Simulation summary

At the r2SCAN+rVV10 level, Mn<sub>2</sub>Sc<sub>2</sub>Se<sub>5</sub> in P-1, no. 2 shows a volume per atom of 22.1 Å³/atom.
According to r2SCAN+rVV10 shifted to the HSE06 gap, orthorhombic perovskite BaZrS<sub>3</sub> has a long-wavelength refractive index of 2.80, a high-frequency dielectric constant of 7.83, a real part of the complex refractive index at 589 nm of 3.52, a zero-frequency electronic birefringence Δn(0) of 0.012, a birefringence Δn at 589 nm of 0.049 and a photon energy at which the direct absorption coefficient reaches 1 μm⁻¹ of 1.89 eV.
According to r²SCAN, VNi<sub>2</sub>Pt<sub>8</sub> in C2/m, no. 12 has a magnitude of the spin contribution to the vanadium magnetic moment in the presence of SOC of 1.24 μ_B, a magnitude of the spin contribution to the nickel magnetic moment in the presence of SOC of 0.90 μ_B, a magnitude of the spin contribution to the platinum magnetic moment in the presence of SOC of 0.18 μ_B and a net μ<sub>spin</sub> (SOC) of 1.67 μB per formula unit.
At the EAM (force field) level, Fe<sub>3</sub>Cu<sub>4</sub> in R3, no. 146 shows a lowest zone-centre optic mode frequency (negative when imaginary) of 125.5 1/cm.
At the r2SCAN+U shifted to the HSE06 gap level, Na<sub>4</sub>CoTeO<sub>6</sub> in P2/c, no. 13 shows a photon energy at which the direct absorption coefficient reaches 1 μm⁻¹ of 4.15 eV, a theoretical absorption onset energy minus bandgap of 0.78 eV, a photon energy at which the direct absorption coefficient reaches 10 μm⁻¹ of 5.02 eV, an optical absorption coefficient for vertical transitions at a wavelength of 589 nm of 0.00 per μm and an ideal solar conversion efficiency of a 0.5 micron thick PV cell without phonon-assisted absorption of 0.2 %.
At the r2SCAN+U level, Ni<sub>4</sub>TiGeO<sub>8</sub> in F-43m, no. 216 shows a vibrational free energy at 50 K of 70 meV/atom, a vibrational free energy at 100 K of 69 meV/atom, a vibrational free energy at 200 K of 62 meV/atom, a vibrational free energy at 298 K of 49 meV/atom, a vibrational free energy at 600 K of -29 meV/atom and a vibrational free energy at 1000 K of -188 meV/atom.
According to r2SCAN + SOC, Ag<sub>2</sub>MgSnTe<sub>4</sub> in I-4, no. 82 (remark: The undoped crystal's own electrons and holes change the coefficient by 10 μV/K or more up to 10¹⁸ per cm³ at 600 K and up to 10¹⁹ at 900 K, and the second set's often at heavier doping and lower temperature too. Those values, of which some even have their sign reversed, hang on the gap, and on giving electrons and holes the same relaxation time. r2SCAN usually makes a gap too narrow. HSE06 gives these bands a gap of 0.89 eV) has an intrinsic S at room temperature (DOS scattering model) of -808 μV/K, an intrinsic S at T = 600 K (DOS scattering model) of -389 μV/K and an intrinsic S at T = 900 K (DOS scattering model) of -243 μV/K.
At the r²SCAN level, Ca<sub>3</sub>PuS<sub>4</sub> in P4/mmm, no. 123 shows an enthalpy of formation of -2.36 eV per atom.
According to r²SCAN, Ca<sub>2</sub>YTcO<sub>6</sub> in P2<sub>1</sub>/c, no. 14 has a Curie temperature (Tc) of 50 K, a magnetic transition temperature (MFA) of 92 K, a Curie–Weiss θ of 92 K, a spin-wave bandwidth of 74 meV, a stiffness constant D in the magnon dispersion E = Dq² of 41 meV Å² and an exchange constant A of 0.25 pJ/m.
At the PET-OMat-S+D3(BJ) (machine-learned potential) level, Hf4TiS6Se4 in P3m1 shows a lowest zone-centre optic mode frequency (negative when imaginary) of 15.80 1/cm.
At the r2SCAN+U level, MnTi(BO<sub>3</sub>)<sub>2</sub> in R-3, no. 148 (300 K) shows a lattice thermal conductivity along the a axis of 10 W/(m K), a LTC along the b-axis of 10 W/(m K) and a κ<sub>L</sub>,c of 7.5 W/(m K).
At the HSE06 level, Ca<sub>2</sub>Bi<sub>10</sub>O<sub>17</sub> in P1, no. 1 shows a theoretical E<sub>gap</sub> of 3.47 eV.